DFT results

formula & symmetry & theory & remark & ΔE$_f$ [eV/atom] & experiment \\
\hline
MnS2 & P42/mnm & r2SCAN & doubtful: it includes the strain energy of another functional's geometry & -0.53 & MnS2 (Pa-3): formation enthalpy -224 kJ/mol (298 K) \\
ScHfPdCu & F$\bar{4}$3m, cubic & r2SCAN & - & -0.45 & - \\
YScMg4 & F-43m & r2SCAN & - & -0.05 & - \\
MgIrZnSi & P$\bar{6}$m2, hexagonal & r2SCAN & - & -0.57 & - \\
AuCu & P-6m2 & LAK & - & 0.04 & AuCu (phase not stated): formation enthalpy -4.46 kcal/mol (298.15 K) \\
ZnCd3O2S2 & C2 & MACE-MPA-0+D3(BJ) (machine-learned potential) & - & -0.97 & - \\
C$_{18}$H$_{24}$Au$_2$Cl$_2$N$_8$P$_2$ & P$\bar{1}$, triclinic & r²SCAN+rVV10 & - & -0.08 & - \\
KTlHfCl6 & P-31c & r²SCAN+rVV10 & - & -2.02 & - \\